Q: What does HSE06 give for As1 Ga1 Pt2 S2 (space group P2$_{1}$)?
A: The calculated direct gap E$_{g}$^dir is 0.84 eV, the mass per unit volume is 9.77 g/cm³ and the E$_{compound}$ − E$_{competing}$ phases is 60 meV/atom.

Q: What does r²SCAN+rVV10 give for C$_{8}$H$_{14}$Cl$_{2}$N$_{2}$O$_{2}$Pd (space group P-1)?
A: The calculated direct gap E$_{g}$^dir is 2.68 eV.

Q: What does HSE06 give for C$_{14}$H$_{8}$Cl$_{2}$CuO$_{4}$ (space group P2$_{1}$/c)?
A: The calculated direct gap E$_{g}$^dir is 2.76 eV.

Q: What does HSE06 give for Cl6 Na1 Pu1 Tl1 (space group P-31c)?
A: The calculated direct gap E$_{g}$^dir is 1.98 eV.

Task: estimate the HSE06 result for Mg3 S1 Se2 (space group Cc).
Answer: calculated direct gap E$_{g}$^dir 3.80 eV, calculated E$_{g}$^SOC 3.70 eV, mass per unit volume 2.90 g/cm³ and E$_{compound}$ − E$_{competing}$ phases 15 meV/atom

Q: What does HSE06 give for Ge1 La3 Li1 S7 (space group P6$_{3}$)?
A: The calculated direct gap E$_{g}$^dir is 3.02 eV and the calculated E$_{g}$^SOC is 2.80 eV.
Experiment gives it a band gap of 3.02 eV (hexagonal).

Task: estimate the HSE06 result for B3 Ba3 F1 O9 Zn2 (space group Pnma).
Answer: calculated direct gap E$_{g}$^dir 5.42 eV and calculated E$_{g}$^SOC 5.43 eV

Q: What does HSE06 give for O4 Ru1 Sr1 (space group I4$_{1}$/a)?
A: The calculated direct gap E$_{g}$^dir is 2.22 eV.

Q: What does HSE06 give for K6 Mg1 Si8 (space group P2$_{1}$2$_{1}$2$_{1}$)?
A: The calculated direct gap E$_{g}$^dir is 2.38 eV.

Task: estimate the HSE06 result for As1 Li1 O2 (space group P2$_{1}$/c).
Answer: calculated direct gap E$_{g}$^dir 5.12 eV and calculated E$_{g}$^SOC 4.99 eV

Task: estimate the HSE06 result for Al1 O5 Sr1 Tc1 (space group C2/c).
Answer: calculated direct gap E$_{g}$^dir 1.27 eV

Task: estimate the HSE06 result for NdYGaAlO6 (space group P-1) (remark: 4f levels left out).
Answer: calculated direct gap E$_{g}$^dir 6.63 eV and calculated E$_{g}$^SOC 6.58 eV

Q: What does HSE06 give for Mn3 O8 P2 (space group P-1)?
A: The calculated direct gap E$_{g}$^dir is 4.69 eV.

Task: estimate the HSE06 result for Lu1 O6 Y3 (space group C2).
Answer: calculated direct gap E$_{g}$^dir 5.62 eV, calculated E$_{g}$^SOC 5.57 eV and calculated E$_{g}$^dir (with SOC) 5.60 eV

Task: estimate the HSE06 result for Rb4K2BiAs (space group P-6m2).
Answer: calculated direct gap E$_{g}$^dir 0.52 eV, calculated E$_{g}$^SOC 0.11 eV and calculated E$_{g}$^dir (with SOC) 0.11 eV

Task: estimate the HSE06 result for Br9 Ge2 Mn1 Rb3 (space group P-3m1).
Answer: calculated direct gap E$_{g}$^dir 2.55 eV